DFT results

When melt-quenched amorphous S0.84Ge0.16 is calculated with r2SCAN+rVV10 (remark: a learned potential made the glass; its conductivities tend to be high), the Cahill-Pohl lower limit to the thermal conductivity at 300 K is 0.30 W/(m K), the Cahill minimum lattice thermal conductivity κ_min at high temperature is 0.30 W/(m K), the longitudinal sound velocity is 2.42 km/s and the shear wave speed is 1.26 km/s.

When melt-quenched amorphous Sb0.57Te0.18Se0.14In0.11 is calculated with r2SCAN+rVV10 (remark: a learned potential made the glass; its conductivities tend to be high), the Cahill-Pohl lower limit to the thermal conductivity at 300 K is 0.29 W/(m K), the Cahill minimum lattice thermal conductivity κ_min at high temperature is 0.30 W/(m K), the longitudinal sound velocity is 2.55 km/s and the shear wave speed is 1.41 km/s.

When melt-quenched amorphous Al0.74B0.26O1.5 is calculated with r2SCAN+rVV10 (remark: a learned potential made the glass), the Cahill-Pohl lower limit to the thermal conductivity at 300 K is 1.4 W/(m K), the Cahill minimum lattice thermal conductivity κ_min at high temperature is 1.9 W/(m K), the longitudinal sound velocity is 7.85 km/s and the shear wave speed is 4.41 km/s.

When melt-quenched amorphous Se0.64Sb0.25Ge0.11 is calculated with r2SCAN+rVV10 (remark: a learned potential made the glass; its conductivities tend to be high), the Cahill-Pohl lower limit to the thermal conductivity at 300 K is 0.25 W/(m K), the Cahill minimum lattice thermal conductivity κ_min at high temperature is 0.26 W/(m K), the longitudinal sound velocity is 2.20 km/s and the shear wave speed is 1.17 km/s.